First-principles data

[DFT-r2SCAN] Sc5FeSb3 (P63/mcm): highest magnetic moment on any atom = 2.44 μ_B, magnetic polarization J = 0.01 T, magnitude of the spin polarization at the Fermi level = 18 %, energy of the lowest non-ferromagnetic order relative to the ferromagnetic state = 142.9 meV per magnetic atom
[r2SCAN+rVV10] CsMn4AsSe3 (Amm2): highest magnetic moment on any atom = 4.01 μ_B, magnetic polarization J = 0.00 T, energy of the lowest non-ferromagnetic order relative to the ferromagnetic state = -434 meV per magnetic atom